compound & space group & system & method & average outward relaxation of the first-neighbor shell around the defect [Å] & maximum host-atom displacement Δr$_{max}$ [Å] \\
\hline
Hf4GeSi & I422 & neutral Hf vacancy, 24-atom cell & r²SCAN & -0.002 & 0.147 \\
Ta3Pd7Au2 & I4/mmm & neutral Au-on-Pd antisite (next to 2 Au, 6 Pd and 4 Ta), 24-atom cell & r²SCAN & 0.022 & 0.063 \\
PtTaTe$_{5}$ & Cmcm, No. 63 & neutral tellurium antisite on the platinum site, 42-atom host supercell & r2SCAN+D3(BJ) & 0.231 & 0.238 \\
Sn$_{2}$In$_{3}$IrLa$_{3}$ & P31m, No. 157 & neutral indium vacancy, 27-atom host supercell & r²SCAN & 0.042 & 0.295 \\
Au$_{2}$ScMg & P6$_{3}$/mmc, No. 194 & neutral magnesium vacancy, 32-atom host supercell & r²SCAN & -0.051 & 0.060 \\